DFT results

1. ScInN2 (R-3m): WC unit cell volume (hexagonal axes) 144.0 Å³, number of formula units Z 3
2. K2TlFe3O6 (potassium thallium iron oxide) (C2, No. 5): r²SCAN unit cell volume (24 atoms) 384.5 Å³, volume per atom 16.02 Å³
3. ordered Mg0.8Hg0.2S0.2Se0.8 (R3m, No. 160): HSE volume of the conventional unit cell (hexagonal axes) 786.9 Å³, number of atoms in the cell 30
4. CaHgC4N4S4 (I-4, No. 82): r²SCAN unit cell volume (Z = 2) 565.7 Å³
5. HfTe3 (hafnium telluride) (P2_1/m, No. 11): DFT-LDA unit cell volume 219.3 Å³, number of formula units Z 2
6. Ca3MoO6 (calcium molybdenum oxide) (R-3, No. 148): r²SCAN+U conventional cell volume (hexagonal axes, 60 atoms) 828.0 Å³, volume per atom 13.80 Å³
7. Li3Si (Cmmm): GGA-PBE volume of the conventional unit cell 505.3 Å³, number of atoms in the cell 32, volume per atom 15.79 Å³
8. intermetallic CoPd (Pm-3m, No. 221): AM05 unit cell volume (2 atoms) 25.58 Å³, volume per atom 12.79 Å³
9. intermetallic TiNi7 (P-6m2, No. 187): SevenNet-l3i5 (machine-learned potential) unit-cell volume (Z = 1) 89.28 Å³
10. 4H-Ge (P6_3/mmc, No. 194): rSCAN cell volume V 183.8 Å³, number of atoms in the cell 8
11. Ga6As5N (P31m, No. 157): PET-MAD-S 1.6 (machine-learned potential) unit cell volume (12 atoms) 245.2 Å³
12. MoSnO4 (molybdenum tin oxide) (Pmn2_1, No. 31): CHGNet 0.3.0 (machine-learned potential) unit cell volume (Z = 2) 148.7 Å³
13. Na6CoBr8 (sodium cobalt bromide) (R-3m, No. 166): r²SCAN+U+rVV10 unit cell volume (hexagonal axes, 45 atoms) 1194 Å³
14. CdI2-type SiS2 (P-3m1, No. 164): r²SCAN+D3(BJ) unit-cell volume (3 atoms) 54.33 Å³
15. HfGeTe (P4/nmm): r²SCAN+rVV10 unit cell volume (6 atoms) 127.0 Å³
16. aluminogermanate sodalite Na4Al3Ge3O12Br: r²SCAN unit cell volume 751.2 Å³, number of atoms in the cell 46